According to PBEsol, TiS in P63/mmc has a phonon-limited resistivity along the most conductive direction at room temperature of 32.53 uOhm cm, a maximum-to-minimum directional resistivity ratio of 1.14, a ρ$_{ph}$(77 K) from Ziman's resistivity formula of 2.99 uOhm cm, a phonon-limited temperature coefficient of resistivity α (300 K) of 0.41 % per K, a τ$_{Drude}$(300 K) of 12.2 fs and a DFT-PBEsol intraband plasma frequency of 3.36 eV.

According to PBEsol, Ba1 Sn3 in P6$_3$/mmc has a phonon-limited resistivity along the most conductive direction at room temperature of 14.13 uOhm cm, a maximum-to-minimum directional resistivity ratio of 5.70, a ρ$_{ph}$(77 K) from Ziman's resistivity formula of 6.97 uOhm cm, a phonon-limited temperature coefficient of resistivity α (300 K) of 0.341 % per K, a τ$_{Drude}$(300 K) of 5.9 fs and a DFT-PBEsol intraband plasma frequency of 5.16 eV.

At the r²SCAN level, B1 Li1 in P6$_3$/mmc shows a phonon-limited resistivity along the most conductive direction at room temperature of 4.52 uOhm cm, a maximum-to-minimum directional resistivity ratio of 10.07, a phonon-limited resistivity at 77 K from the Ziman formula (r2SCAN) of 1.10 uOhm cm, a temperature coefficient of the phonon-limited resistivity at room temperature in r2SCAN of 0.425 % per K, an electron transport lifetime τ$_{tr}$ at room temperature (Drude model, r2SCAN) of 17.8 fs and a Drude plasma frequency calculated with r2SCAN of 4.93 eV.

According to PBEsol, C1 Lu1 N1 Zr1 in P4/mmm has a phonon-limited resistivity along the most conductive direction at room temperature of 15.11 uOhm cm, a maximum-to-minimum directional resistivity ratio of 1.13, a ρ$_{ph}$(77 K) from Ziman's resistivity formula of 1.07 uOhm cm, a phonon-limited temperature coefficient of resistivity α (300 K) of 0.48 % per K, a τ$_{Drude}$(300 K) of 35.0 fs and a DFT-PBEsol intraband plasma frequency of 2.98 eV.

According to r²SCAN, Ca1 Zn2 in Imma has a phonon-limited resistivity along the most conductive direction at room temperature of 18.07 uOhm cm, a maximum-to-minimum directional resistivity ratio of 1.42, a phonon-limited resistivity at 77 K from the Ziman formula (r2SCAN) of 3.88 uOhm cm, a temperature coefficient of the phonon-limited resistivity at room temperature in r2SCAN of 0.352 % per K, an electron transport lifetime τ$_{tr}$ at room temperature (Drude model, r2SCAN) of 10.6 fs and a Drude plasma frequency calculated with r2SCAN of 4.67 eV.

According to PBEsol, B4 Nb1 Y1 in P6/mmm has a phonon-limited resistivity along the most conductive direction at room temperature of 6.37 uOhm cm, a maximum-to-minimum directional resistivity ratio of 2.14, a ρ$_{ph}$(77 K) from Ziman's resistivity formula of 0.41 uOhm cm, a phonon-limited temperature coefficient of resistivity α (300 K) of 0.519 % per K, a τ$_{Drude}$(300 K) of 32.1 fs and a DFT-PBEsol intraband plasma frequency of 4.43 eV.

According to PBEsol, Cu2 La1 Si2 in I4/mmm has a phonon-limited resistivity along the most conductive direction at room temperature of 11.90 uOhm cm, a maximum-to-minimum directional resistivity ratio of 1.05, a ρ$_{ph}$(77 K) from Ziman's resistivity formula of 1.76 uOhm cm, a phonon-limited temperature coefficient of resistivity α (300 K) of 0.38 % per K, a τ$_{Drude}$(300 K) of 16.2 fs and a DFT-PBEsol intraband plasma frequency of 4.96 eV.

According to PBEsol, Hg1 N1 Zr3 in Pm$\bar{3}$m has a phonon-limited resistivity along the most conductive direction at room temperature of 62.19 uOhm cm, a maximum-to-minimum directional resistivity ratio of 1.00, a ρ$_{ph}$(77 K) from Ziman's resistivity formula of 10.91 uOhm cm, a phonon-limited temperature coefficient of resistivity α (300 K) of 0.36 % per K, a τ$_{Drude}$(300 K) of 7.0 fs and a DFT-PBEsol intraband plasma frequency of 3.34 eV.